Computed values

lithium uranium molybdenum oxide (Li2UMo2O10) (P-1) by r2SCAN => electron Fröhlich parameter α_e 21.5, mean polar LO phonon energy 68 meV